First-principles data

PET-OMat-S (machine-learned potential) gives Ca2ScAg3 in P4/mmm, No. 123 a volume of the conventional unit cell (Z = 1) of 142.9 Å³ and a volume per atom of 23.82 Å³. DFT-r2SCAN gives YTaPd6 in P4/mmm, No. 123 a unit cell volume (Z = 1) of 129.0 Å³ and a volume per atom of 16.13 Å³. DFT-HSE06 predicts that CsRbPdH4 in I-4m2, No. 119 has a unit cell volume (Z = 2) of 331.2 Å³ and a volume per atom of 23.66 Å³. DFT-r2SCAN gives TaNb2VIr4Ge4 in Pm, No. 6 a unit cell volume (12 atoms) of 184.7 Å³. AM05 gives B2 ScRu a unit cell volume (Z = 1) of 31.82 Å³. vdW-DF predicts that TaMoP2Cl2 in P-6m2 has a unit cell volume of 117.8 Å³ and a number of formula units Z of 1. DFT-PBE gives ordered Ge0.25Si0.75 in P2/m, No. 10 a cell volume V of 169.3 Å³ and a number of atoms in the cell of 8. DFT-r2SCAN predicts that RbInTe2 in I4/mcm, No. 140 has a cell volume (Z = 4) of 598.4 Å³.